Fe7Co (space group Im-3m) was studied in r²SCAN, where its rms vibrational amplitude of iron along a single axis at T = 298 K equals 0.066 Å and its rms vibrational amplitude of cobalt along a single axis at T = 298 K equals 0.064 Å.
K2NaAlO3 (space group Cmme, No. 67) was studied in r²SCAN, where its rms vibrational amplitude of potassium along a single axis at T = 298 K equals 0.122 Å, its rms vibrational amplitude of sodium along a single axis at T = 298 K equals 0.106 Å, its rms vibrational amplitude of aluminum along a single axis at T = 298 K equals 0.072 Å and its rms vibrational amplitude of oxygen along a single axis at T = 298 K equals 0.100 Å.
HoCr6Ge6 (space group Amm2) was studied in r²SCAN, where its rms vibrational amplitude of holmium along a single axis at T = 298 K equals 0.073 Å, its rms vibrational amplitude of chromium along a single axis at T = 298 K equals 0.072 Å and its rms vibrational amplitude of germanium along a single axis at T = 298 K equals 0.079 Å.
Within r²SCAN, CuMg2InS4 (space group I-42m) is found to have an rms vibrational amplitude of copper along a single axis at T = 298 K of 0.135 Å, an rms vibrational amplitude of magnesium along a single axis at T = 298 K of 0.111 Å, an rms vibrational amplitude of indium along a single axis at T = 298 K of 0.105 Å and an rms vibrational amplitude of sulfur along a single axis at T = 298 K of 0.103 Å.
Within r²SCAN, MgBeSn2P4 (space group I-4) is found to have an rms vibrational amplitude of magnesium along a single axis at T = 298 K of 0.102 Å, an rms vibrational amplitude of beryllium along a single axis at T = 298 K of 0.101 Å, an rms vibrational amplitude of tin along a single axis at T = 298 K of 0.089 Å and an rms vibrational amplitude of phosphorus along a single axis at T = 298 K of 0.090 Å.
Cr3MoSe8 (space group Pm) was studied in r2SCAN+rVV10, where its rms vibrational amplitude of chromium along a single axis at T = 298 K equals 0.083 Å, its rms vibrational amplitude of molybdenum along a single axis at T = 298 K equals 0.077 Å and its rms vibrational amplitude of selenium along a single axis at T = 298 K equals 0.086 Å.
Within r2SCAN+rVV10, BaTm2Se4 (space group Pnma, No. 62) is found to have an rms vibrational amplitude of barium along a single axis at T = 298 K of 0.095 Å, an rms vibrational amplitude of thulium along a single axis at T = 298 K of 0.088 Å and an rms vibrational amplitude of selenium along a single axis at T = 298 K of 0.090 Å.
CsCl-type RhZn was studied in r²SCAN, where its rms vibrational amplitude of rhodium along a single axis at T = 298 K equals 0.073 Å and its rms vibrational amplitude of zinc along a single axis at T = 298 K equals 0.076 Å.
Within r2SCAN+rVV10, Bi2OF4 (space group C2/c) is found to have an rms vibrational amplitude of bismuth along a single axis at T = 298 K of 0.089 Å, an rms vibrational amplitude of oxygen along a single axis at T = 298 K of 0.089 Å and an rms vibrational amplitude of fluorine along a single axis at T = 298 K of 0.122 Å.
Ba2Y3Si2O8F5 (space group Pba2, No. 32) was studied in r²SCAN, where its rms vibrational amplitude of barium along a single axis at T = 298 K equals 0.092 Å, its rms vibrational amplitude of yttrium along a single axis at T = 298 K equals 0.071 Å, its rms vibrational amplitude of silicon along a single axis at T = 298 K equals 0.069 Å, its rms vibrational amplitude of oxygen along a single axis at T = 298 K equals 0.091 Å and its rms vibrational amplitude of fluorine along a single axis at T = 298 K equals 0.112 Å.
LaPdSn (space group P-62m, No. 189) was studied in r²SCAN, where its rms vibrational amplitude of lanthanum along a single axis at T = 298 K equals 0.086 Å, its rms vibrational amplitude of palladium along a single axis at T = 298 K equals 0.101 Å and its rms vibrational amplitude of tin along a single axis at T = 298 K equals 0.086 Å.
praseodymium oxytelluride (space group I4/mmm, No. 139) was studied in r²SCAN, where its rms vibrational amplitude of praseodymium along a single axis at T = 298 K equals 0.076 Å, its rms vibrational amplitude of oxygen along a single axis at T = 298 K equals 0.083 Å and its rms vibrational amplitude of tellurium along a single axis at T = 298 K equals 0.104 Å.
Within r²SCAN, KBS2O8 (space group P4/ncc) is found to have an rms vibrational amplitude of potassium along a single axis at T = 298 K of 0.137 Å, an rms vibrational amplitude of boron along a single axis at T = 298 K of 0.100 Å, an rms vibrational amplitude of sulfur along a single axis at T = 298 K of 0.096 Å and an rms vibrational amplitude of oxygen along a single axis at T = 298 K of 0.118 Å.
SrTi(PO4)2 (space group C2/c) was studied in r²SCAN, where its rms vibrational amplitude of strontium along a single axis at T = 298 K equals 0.096 Å, its rms vibrational amplitude of titanium along a single axis at T = 298 K equals 0.072 Å, its rms vibrational amplitude of phosphorus along a single axis at T = 298 K equals 0.072 Å and its rms vibrational amplitude of oxygen along a single axis at T = 298 K equals 0.096 Å.
Within r2SCAN+U, 6H-perovskite Ba3CoSb2O9 is found to have an rms vibrational amplitude of barium along a single axis at T = 298 K of 0.088 Å, an rms vibrational amplitude of cobalt along a single axis at T = 298 K of 0.071 Å, an rms vibrational amplitude of antimony along a single axis at T = 298 K of 0.062 Å and an rms vibrational amplitude of oxygen along a single axis at T = 298 K of 0.102 Å.
Na3Ca3GaP4 (space group P63mc, No. 186) was studied in r²SCAN, where its rms vibrational amplitude of sodium along a single axis at T = 298 K equals 0.148 Å, its rms vibrational amplitude of calcium along a single axis at T = 298 K equals 0.108 Å, its rms vibrational amplitude of gallium along a single axis at T = 298 K equals 0.091 Å and its rms vibrational amplitude of phosphorus along a single axis at T = 298 K equals 0.099 Å.
Within r²SCAN, PdGeF6 (space group R-3, No. 148) is found to have an rms vibrational amplitude of palladium along a single axis at T = 298 K of 0.085 Å, an rms vibrational amplitude of germanium along a single axis at T = 298 K of 0.079 Å and an rms vibrational amplitude of fluorine along a single axis at T = 298 K of 0.112 Å.
Sc4SeS2 (space group R-3m) was studied in r²SCAN, where its rms vibrational amplitude of scandium along a single axis at T = 298 K equals 0.087 Å, its rms vibrational amplitude of selenium along a single axis at T = 298 K equals 0.077 Å and its rms vibrational amplitude of sulfur along a single axis at T = 298 K equals 0.080 Å.
Within r²SCAN, BaYCuS3 (space group Cmcm, No. 63) is found to have an rms vibrational amplitude of barium along a single axis at T = 298 K of 0.109 Å, an rms vibrational amplitude of yttrium along a single axis at T = 298 K of 0.085 Å, an rms vibrational amplitude of copper along a single axis at T = 298 K of 0.115 Å and an rms vibrational amplitude of sulfur along a single axis at T = 298 K of 0.091 Å.
2H-MoS2 (space group P63/mmc) was studied in r2SCAN+rVV10, where its rms vibrational amplitude of molybdenum along a single axis at T = 298 K equals 0.067 Å and its rms vibrational amplitude of sulfur along a single axis at T = 298 K equals 0.077 Å.
Within r2SCAN+rVV10, Ba3SeS2 (space group Immm, No. 71) is found to have an rms vibrational amplitude of barium along a single axis at T = 298 K of 0.102 Å, an rms vibrational amplitude of selenium along a single axis at T = 298 K of 0.104 Å and an rms vibrational amplitude of sulfur along a single axis at T = 298 K of 0.108 Å.
Within r²SCAN, scandium oxyorthosilicate (space group I41/amd, No. 141) is found to have an rms vibrational amplitude of scandium along a single axis at T = 298 K of 0.072 Å, an rms vibrational amplitude of silicon along a single axis at T = 298 K of 0.058 Å and an rms vibrational amplitude of oxygen along a single axis at T = 298 K of 0.081 Å.
Sr2Bi (space group I4/mmm, No. 139) was studied in r2SCAN+rVV10, where its rms vibrational amplitude of strontium along a single axis at T = 298 K equals 0.124 Å and its rms vibrational amplitude of bismuth along a single axis at T = 298 K equals 0.110 Å.
Pt2Si (space group I4/mmm) was studied in r²SCAN, where its rms vibrational amplitude of platinum along a single axis at T = 298 K equals 0.066 Å and its rms vibrational amplitude of silicon along a single axis at T = 298 K equals 0.072 Å.
Within r2SCAN+rVV10, MgGa2Se2S2 (space group R-3m, No. 166) is found to have an rms vibrational amplitude of magnesium along a single axis at T = 298 K of 0.113 Å, an rms vibrational amplitude of gallium along a single axis at T = 298 K of 0.099 Å, an rms vibrational amplitude of selenium along a single axis at T = 298 K of 0.096 Å and an rms vibrational amplitude of sulfur along a single axis at T = 298 K of 0.102 Å.
Within r²SCAN, CuNbO3 (space group P21/c, No. 14) is found to have an rms vibrational amplitude of copper along a single axis at T = 298 K of 0.117 Å, an rms vibrational amplitude of niobium along a single axis at T = 298 K of 0.069 Å and an rms vibrational amplitude of oxygen along a single axis at T = 298 K of 0.087 Å.
CaMg3O4 (space group Pmmm, No. 47) was studied in r²SCAN, where its rms vibrational amplitude of calcium along a single axis at T = 298 K equals 0.060 Å, its rms vibrational amplitude of magnesium along a single axis at T = 298 K equals 0.072 Å and its rms vibrational amplitude of oxygen along a single axis at T = 298 K equals 0.073 Å.
Na6MnS4 (space group P63mc, No. 186) was studied in r²SCAN, where its rms vibrational amplitude of sodium along a single axis at T = 298 K equals 0.151 Å, its rms vibrational amplitude of manganese along a single axis at T = 298 K equals 0.110 Å and its rms vibrational amplitude of sulfur along a single axis at T = 298 K equals 0.123 Å.
Within r²SCAN, Cr4Se3S3 (space group R3) is found to have an rms vibrational amplitude of chromium along a single axis at T = 298 K of 0.076 Å, an rms vibrational amplitude of selenium along a single axis at T = 298 K of 0.078 Å and an rms vibrational amplitude of sulfur along a single axis at T = 298 K of 0.079 Å.
Within r²SCAN, Ta3Al2C (space group P4132, No. 213) is found to have an rms vibrational amplitude of tantalum along a single axis at T = 298 K of 0.052 Å, an rms vibrational amplitude of aluminum along a single axis at T = 298 K of 0.066 Å and an rms vibrational amplitude of carbon along a single axis at T = 298 K of 0.062 Å.
PdInF6 (space group P-1, No. 2) was studied in r²SCAN, where its rms vibrational amplitude of palladium along a single axis at T = 298 K equals 0.089 Å, its rms vibrational amplitude of indium along a single axis at T = 298 K equals 0.096 Å and its rms vibrational amplitude of fluorine along a single axis at T = 298 K equals 0.127 Å.
CaNiSi2 (space group Cmcm, No. 63) was studied in r²SCAN, where its rms vibrational amplitude of calcium along a single axis at T = 298 K equals 0.081 Å, its rms vibrational amplitude of nickel along a single axis at T = 298 K equals 0.079 Å and its rms vibrational amplitude of silicon along a single axis at T = 298 K equals 0.082 Å.